Computed values

According to r2SCAN+rVV10, K4ScPu3S8 in R-3m has an E_hull of 8 meV per atom, a crystal binding energy relative to isolated atoms of 4.71 eV per atom, a crystal density of 4.80 g/cm3 and an E_form (SOC) of -1.974 eV per atom.
According to r2SCAN+rVV10 with HSE06 band edges, the V3Ge(100)/trigonal GeO2(10-11) interface (remark: this method failed a lab check: a barrier's change between two metals on one substrate) has an electron injection barrier of 0.40 eV and a hole injection barrier of 5.03 eV.
At the MS-PBEl level, Ti2GaC MAX phase in P63/mmc (+2.4% uniaxial strain along [0001]) shows a mean atomic volume of 13.9 Å³/atom.
At the HSE06+SOC level, valence-band holes in Ti3Ni4Bi2Sb2 in I-42m shows a Seebeck coefficient (1e+18 cm⁻³ doping, 900 K) of -4 uV/K, a Seebeck coefficient (1e+19 cm⁻³ doping, 900 K) of 286 uV/K, a Seebeck coefficient (1e+20 cm⁻³ doping, 900 K) of 296 uV/K and a Seebeck coefficient (1e+21 cm⁻³ doping, 900 K) of 135 uV/K.
At the r2SCAN level, Sc2SnS4 in Cmcm shows a mh* along a of 0.37 m₀, a b-axis hole mass mh,b of 0.46 m₀ and a c-axis hole mass mh,c of 1.5 m₀.
At the r2SCAN level, Nb2Fe3Ru in P63/mmc shows a highest spin moment in any atom-centred sphere of 2.62 μB and a stabilization energy of the best altermagnetic state over the best competing magnetic state of -170 meV per magnetic atom.
According to HSE06, the (001) surface of kotoite-type manganese orthoborate (Mn-terminated, with 2 O beneath, from the bulk band edges) has a surface IP of 5.38 eV.
According to r2SCAN and r2SCAN+rVV10, C6H4MoN6O8Zn2 in I-42m (remark: signs depend on the cell's orientation) has an electronic contribution to the electro-optic coefficient r63 of 0.20 pm/V and an electronic contribution to the electro-optic coefficient r41 of 0.18 pm/V.
According to r2SCAN with HSE06 band edges, Cu vacancy in SrCu2GeSe4 in Ama2 has a (0/−) acceptor level above the valence band of 0.09 eV and a (0/−) acceptor level below the conduction band of 1.61 eV.
At the r2SCAN+U level, Rb2WF7 in C2/c shows a W atomic magnetic moment μ(W) of 0.47 μB.
Experimentally, CeFe4P12 (Im-3) has an optical gap of 0.23 eV (filled skutterudite, optical). According to LDA, filled skutterudite CeFe4P12 has a calculated bandgap of 0.45 eV.
At the PET-OMAD-S (machine-learned potential) level, WMo2Pt in P4/mmm shows a lowest optical-branch frequency at the BZ center (negative for an imaginary mode) of 123.7 cm-1.
According to r2SCAN, ordered Hf0.5Zr1.5Ga in Fmm2 has an elastic shear modulus of 62.5 GPa, a Young's modulus of elasticity of 159 GPa, a transverse contraction ratio of 0.27, a crystal density of 8.12 g/cm3, a B of 115 GPa and a universal anisotropy index (5G_V/GR + KV/KR − 6) of 0.46.
At the r2SCAN level, pyrochlore gadolinium pyrogermanate shows a Ge quadrupolar coupling constant CQ (absolute value) of 4.80 MHz and a highest ν_NQR(Ge) of 0.800 MHz.
According to PBEsol0, Cd4Hg2S4TeSe in P1 ((001)-plane biaxial strain: +3%) has a calculated Eg^dir of 1.537 eV.
At the HSE12s level, CdZn4S3Te2 in R3m shows a lowest optical-branch frequency at the BZ center (negative for an imaginary mode) of 30.05 cm-1.
At the r2SCAN level, Ba2Ca3Al5Si5 in P-6m2 shows a reflectivity at 450 nm of 37 %, a reflectivity at 550 nm of 41 %, a reflectivity at 633 nm of 36 % and a reflectivity at 650 nm of 36 %.
According to r2SCAN+rVV10, RbNa2PS4 in P-421c has a me* (DOS) of 0.71 m₀, an electron effective density of states (Nc) at 300 K of 1.5e+19 cm⁻³, an energy offset of the second conduction band from the first of 0.97 eV, an effective mass of holes of 2.7 m₀, a hole DOS mass mdh of 3.3 m₀ and a 300 K effective density of valence-band states NV of 1.5e+20 cm⁻³.
At the r2SCAN level, Ca4Al3Sn in Pmm2 shows an ε″ (interband, 0.5 eV) of 17, an ε″ (interband, 0.75 eV) of 14, an ε″ (interband, 1 eV) of 21, an ε″ (interband, 1.25 eV) of 24, an ε″ (interband, 1.5 eV) of 16 and an ε″ (interband, 2 eV) of 16.
At the r2SCAN level, V3Cr3As2 in R32 shows a calculated bandgap of 0.00 eV.
According to r2SCAN+U, BiMnO4 in P2/c has an O 2p electron count per atom (filled states) of 4.9 and an occupied O 2p band centre relative to the VBM of -2.93 eV.
According to r2SCAN+rVV10, AuPS2 in Cm has an E_hull of 18 meV per atom, a crystal binding energy relative to isolated atoms of 3.53 eV per atom, a crystal density of 5.60 g/cm3 and an E_form (SOC) of -0.153 eV per atom.
At the r2SCAN level, Ba2Pd5Au12 in R-3m shows a plasma frequency of 3.77 eV, a square root of the mean-square Fermi velocity of 6.09 ×10⁵ m/s, a ρλ of 22.3 ×10⁻¹⁶ Ω m², a lowest plasma frequency ωp of 3.40 eV, a maximum plasma energy ħω_p of 4.42 eV and a ρ0λ along the best axis of 16.8 ×10⁻¹⁶ Ω m².
At the r2SCAN+rVV10 level, Ca2AuTe in Cmcm shows an ε″ (interband, 0.5 eV) of 3.6, an ε″ (interband, 0.75 eV) of 2.0, an ε″ (interband, 1 eV) of 1.7, an ε″ (interband, 1.25 eV) of 2.0, an ε″ (interband, 1.5 eV) of 2.3 and an ε″ (interband, 2 eV) of 3.0.
At the r2SCAN+rVV10 level, Cs2P2S6 in Immm shows a me* (DOS) of 2.8 m₀, an electron effective density of states (Nc) at 300 K of 1.2e+20 cm⁻³, an energy offset of the second conduction band from the first of 0.65 eV, an effective mass of holes of 1.7 m₀, a hole DOS mass mdh of 3.8 m₀ and a 300 K effective density of valence-band states NV of 1.9e+20 cm⁻³.
According to HSE06, ZrWS3Se in Pm (+4.5% uniaxial strain along [001]) has a calculated bandgap of 0.00 eV.
According to r2SCAN, SrAg6Sn6 in Immm has a real part of the dielectric constant at a wavelength of 633 nm of -13 and an absorptive part ε2 of the complex permittivity for 633 nm light of 26.
At the r2SCAN+rVV10 with HSE06 band edges level, Cu on In's site in CuInTe2 in I-42d (in the growth that favours it most) (remark: further charges may be stable) shows an E_form at the VBM (q = -2) of 1.29 eV.
At the r2SCAN+rVV10 level, VN(100)/SrMg2N2(10-11) shows a shortest nearest-neighbour distance across the interface of 1.78 Å and an interfacial dipole energy of 1.69 eV.
According to r2SCAN+rVV10, NiSi(011)/CuCl(110) has a shortest nearest-neighbour distance across the interface of 2.13 Å and an interfacial dipole energy of -0.0641 eV.
According to r2SCAN, FeCo4Ni4 in I4/mmm has a spectral extent of optical hyperbolicity of 0.00 eV and a mean imaginary dielectric constant ε₂ due to interband transitions at wavelengths of 800 to 2500 nm of 36.
At the r2SCAN level, alpha-silver gallium oxide in R-3m shows a specific heat at constant volume at 298 K of 0.377 J g⁻¹ K⁻¹.